Calculated properties

According to r²SCAN, LaNi$_{2}$Al$_{3}$ (P6/mmm, no. 191) has a cell volume of 100.7 Å³ and a number of atoms in the cell of 6.
At the r²SCAN level, jalpaite Ag$_{3}$CuS$_{2}$ shows a unit-cell volume of 879.4 Å³ and a number of formula units Z of 8.
According to r²SCAN, YPd$_{3}$Se$_{4}$ (Pm$\bar{3}$n, no. 223) has a unit cell volume (16 atoms) of 341.8 Å³ and a volume per atom of 21.36 Å³.
At the r²SCAN+rVV10 level, K$_{2}$Mg$_{2}$(CO$_{3}$)$_{3}$ (R32, no. 155) shows a unit cell volume (hexagonal axes, Z = 3) of 529.0 Å³.
According to SevenNet-0 (machine-learned potential), orthorhombic silver selenogallate has a unit-cell volume (16 atoms) of 414.3 Å³.
According to PBE+U, CrCl3 (C2/m) has a volume of the conventional unit cell of 435.0 Å³, a number of atoms in the cell of 16 and a volume per atom of 27.19 Å³.
At the r²SCAN level, Mn$_{2}$FeAl$_{3}$ (P4/mmm, no. 123) shows a unit cell volume of 79.56 Å³ and a number of atoms in the cell of 6.
At the r²SCAN+rVV10 level, magnesium monosulfide (F$\bar{4}$3m, no. 216) shows a conventional cell volume of 180.2 Å³, a number of formula units Z of 4 and a volume per atom of 22.52 Å³.
According to vdW-DF-cx, Sc$_{2}$I$_{3}$Br$_{3}$ (R3, no. 146) has a volume of the conventional unit cell (hexagonal axes) of 771.0 Å³ and a number of formula units Z of 3.
According to r²SCAN, Tl3POS3 (P-1) has a unit cell volume of 415.2 Å³, a number of atoms in the cell of 16 and a volume per atom of 25.95 Å³.
According to GGA-PBEsol, Na2BaPtO4 (I-4m2) has a conventional cell volume of 240.3 Å³ and a number of formula units Z of 2.
According to r²SCAN0, ScCu$_{2}$ (I4/mmm, no. 139) has a unit-cell volume (Z = 2) of 89.70 Å³.
At the GGA-PBEsol level, TaRuCu$_{4}$ (F$\bar{4}$3m, no. 216) shows a volume of the conventional unit cell (Z = 4) of 297.4 Å³.
At the GGA-PBEsol level, CSi$_{3}$ (P$\bar{4}$m2, no. 115) shows a cell volume (4 atoms) of 58.31 Å³.
According to r²SCAN, La$_{2}$Ti$_{3}$O$_{9}$ (P$\bar{3}$c1, no. 165) has a conventional cell volume of 349.2 Å³ and a number of atoms in the cell of 28.
At the r²SCAN+rVV10 level, As2Te3 (Pnma) shows a volume of the conventional unit cell of 606.6 Å³ and a number of formula units Z of 4.
According to GGA-PBE, Pr$_{2}$NiGa$_{7}$ (P4mm, no. 99) has a unit cell volume (10 atoms) of 195.9 Å³ and a volume per atom of 19.59 Å³.
According to r²SCAN+D3(BJ)-ATM, MoZn$_{3}$ (P6$_{3}$/mmc, no. 194) has a volume of the conventional unit cell (Z = 4) of 222.6 Å³.
At the PET-MAD-S 1.6 (machine-learned potential) level, TaNbSb$_{2}$O$_{10}$ (Pm, no. 6) shows a cell volume V of 192.4 Å³, a number of formula units Z of 1 and a volume per atom of 13.74 Å³.
At the PET-MAD-S 1.6 (machine-learned potential) level, potassium metatantalate (Amm2, no. 38) shows a unit cell volume of 127.4 Å³ and a number of formula units Z of 2.
At the PBE+D3 level, 1T-zirconium(IV) selenide (P$\bar{3}$m1, no. 164) shows a unit cell volume of 72.96 Å³ and a number of atoms in the cell of 3.
At the r²SCAN+U level, Cs$_{3}$Co$_{2}$O$_{5}$ (C2/m, no. 12) shows a unit-cell volume of 406.2 Å³ and a number of atoms in the cell of 20.
According to r²SCAN, CaY$_{2}$Zn$_{2}$ (Cmcm, no. 63) has a conventional cell volume of 507.4 Å³ and a number of formula units Z of 4.
At the rigid-ion Morse (force field) level, magnesium metasilicate (R32, no. 155) shows a unit-cell volume (hexagonal axes) of 273.1 Å³ and a number of formula units Z of 6.